alpha-aluminum oxide; PBE+D3; elastic constant C33 465 GPa; elastic constant C44 140 GPa; elastic constant C66 155 GPa [measured: C33 = 497 GPa (sapphire, 293 K), C44 = 146 GPa (sapphire (corundum), 298 K), C66 = 167.2 GPa (trigonal (rhombohedral), single crystal)]
ordered Ta₀.₅Nb₀.₅AsP in Cm; DFT-LDA (remark: doubtful: it includes the strain energy of another functional's geometry); formation energy -0.6 eV per atom
Fe₇Pd₆ in Pbam; r2SCAN meta-GGA; states at the Fermi level per eV per atom of its element (Fe 3d) 0.45; states at the Fermi level per eV per atom of its element (Pd 4d) 0.22
Ba(ClO₃)₂·H₂O in C2/c; r2SCAN meta-GGA; energy above hull 97 meV/atom; cohesive energy 3.35 eV/atom; density 3.25 g/cm³ [measured: density = 3180 kg/m³ (293 K)]
non-crystalline Ga₂₃Ge₁₀Se₅₄S₁₃; r2SCAN+rVV10 (remark: a learned potential made the glass; this method failed its lab check; its conductivities tend to be low); Allen-Feldman thermal conductivity (100 K) 0.158 W/(m K); Allen-Feldman thermal conductivity (150 K) 0.170 W/(m K); Allen-Feldman thermal conductivity (200 K) 0.175 W/(m K); Allen-Feldman thermal conductivity (250 K) 0.178 W/(m K); Allen-Feldman thermal conductivity (400 K) 0.182 W/(m K); Allen-Feldman thermal conductivity (500 K) 0.182 W/(m K)
Hg3SiS2F6 in P-3m1; HSE06 hybrid DFT; calculated least direct gap 4.80 eV; calculated band gap with spin-orbit coupling 4.42 eV; calculated least direct gap with spin-orbit coupling 4.80 eV
Ba3VO5 in I4/mcm; r2SCAN+U; energy above hull 0.0 meV/atom; density 5.74 g/cm³
Pt₂Au₇ in P6̄2m; r2SCAN meta-GGA; volume 17 Å³ per atom
Cd4Te3Se in P-43m; r2SCAN+rVV10; density 5.74 g/cm³; energy above competing phases 11 meV/atom; cohesive energy 2.50 eV/atom
Sc₄SbSe₂ in Cmcm; r2SCAN meta-GGA; states at Fermi level with spin-orbit coupling 0.61 per eV per atom
NaPb2RhO6 in R3; r2SCAN meta-GGA; states at the Fermi level 0.23 per eV per atom
W₂CoPt₂Ni in P4mm, lattice parameters set to Fe₂CoPt₂Ni values; PBEsol+DMFT; largest lasting moment of a d shell in the paramagnet 1.224 μB; largest instantaneous moment of a d shell 1.693 μB; mass enhancement of the quasiparticles 2.884
LiSrC₃O₃N₃ in C2/c, T/K = 600; r2SCAN meta-GGA; cubic forces at classical thermal displacements percent of harmonic 16; four phonon percent of heat carrying phonons scattering 21; tunnelling percent of conductivity 41
Cs2CuICl6 in I4/mmm; HSE06 hybrid DFT; calculated least direct gap 0.80 eV; calculated band gap with spin-orbit coupling 0.53 eV; calculated least direct gap with spin-orbit coupling 0.59 eV
Heusler Cu2ZrAl in Fm-3m; r2SCAN meta-GGA; bulk modulus 141 GPa
CuInGeSe₄ in I4̄, T/K = 600; r2SCAN+rVV10; median free path (heat carriers) 38 nm; median speed (heat carriers) 1.8 km/s; median lifetime (heat carriers) 17 ps
Cu (111)/1L-MoSSe (Se side down) contact; r2SCAN+rVV10; unrelaxed work of separation 0.863 J/m²; spacing 2.50 Å; work function of the contact 5.02 eV; change of vacuum level on adding the sheet 0.0229 eV
RhTaO₄ in I4₁md, (100) facet, outermost layer O, subsurface RhTaO₂, from the bulk band edges; HSE06 hybrid DFT; surface electron affinity 4.8 eV
ScTi₂Sb in Cmcm, (001) facet, 8.0 Å thick; GGA-PBEsol; density of states within about 0.2 eV of the Fermi level 1.387 states/eV per atom
Ti₈CN₇ in Fm3̄m, V_N migration, path: the easiest; r2SCAN on a learned potential's paths; migration barrier 4.27 eV
RhPd₂Zn₃Ga₃ in P6̄2m; r2SCAN meta-GGA; electrons per atom (filled shells, Ga 4s) 1.3; band centre from the Fermi level (filled shells, Ga 4s) -6.82 eV; electrons per atom (filled shells, Ga 4p) 2.5; band centre from the Fermi level (filled shells, Ga 4p) -3.97 eV
Y₂NiPd in P2₁/m; r2SCAN meta-GGA; states at the Fermi level per eV per atom of its element (Y 4d) 0.84; states at the Fermi level per eV per atom of its element (Ni 3d) 0.34; states at the Fermi level per eV per atom of its element (Pd 4d) 0.11
CsKLiBi in R3m; HSE06 hybrid DFT; calculated least direct gap 0.49 eV; calculated band gap with spin-orbit coupling 0.00 eV
BaF₂ (110) [Fm3̄m]/Te (101̄0) [P3₁21] interface, fit 2; r2SCAN+rVV10; work of separation 0.229 J/m²; shortest distance across 3.08 Å; interface dipole -0.424 eV
MnAu3, (0001) film, about 9 Å thick; r2SCAN meta-GGA (remark: not the ground state; doubtful); density of states within about 0.2 eV of the Fermi level 0.423 states/eV per atom; spin polarisation near the Fermi level 10.24 %
Mg3PtSi3Ge2 in P-62m; PET-OMAD-S (machine-learned potential); bulk modulus 81 GPa
AcAg₂InF₈ in P2/m; r2SCAN meta-GGA; formation energy -2.8 eV per atom
NaCNS in Pnma, (110) facet, 9.6 Å thick; HSE06 hybrid DFT; surface energy 0.2 J/m²
NiS₆F₂ in C2/m; r2SCAN+rVV10; electrons per atom (filled shells, Ni 3d) 8.3; band centre from the valence band top (filled shells, Ni 3d) -2.73 eV; electrons per atom (filled shells, S 3p) 3.7; band centre from the valence band top (filled shells, S 3p) -3.88 eV; electrons per atom (filled shells, F 2p) 5.7; band centre from the valence band top (filled shells, F 2p) -3.83 eV
ZnBe₄Se₅ in P2₁, (301) facet; r2SCAN+rVV10; surface ionization energy 6.3 eV
defect chalcopyrite HgGa2Te4 in I-4; r2SCAN+SOC (remark: The undoped crystal's own electrons and holes change the coefficient by 10 μV/K or more up to 10¹⁸ per cm³ at 900 K, and the second set's often at heavier doping and lower temperature too. Those values hang on the gap, and on giving electrons and holes the same relaxation time. r2SCAN usually makes a gap too narrow. HSE06 gives these bands a gap of 1.25 eV); undoped conductivity over relaxation time (600 K) 0.00058 ×10¹⁸ per Ω m s; undoped conductivity over relaxation time (900 K) 0.023 ×10¹⁸ per Ω m s
interface between a-Al₀.₈Ti₀.₂O₁.₆ and GaN; dielectric-dependent PBE0 (remark: a learned potential made the glass); calculated insulator gap 6.312 eV